First-principles data

CaLuAl4Ge4 (P2/m, monoclinic) was studied in SevenNet-0 (machine-learned potential), where its volume of the unit cell equals 211.4 Å³, its number of formula units Z equals 1 and its volume per atom equals 21.14 Å³. CsCdBi (P4/nmm, tetragonal) was studied in HSE12s, where its volume of the unit cell (6 atoms) equals 237.2 Å³.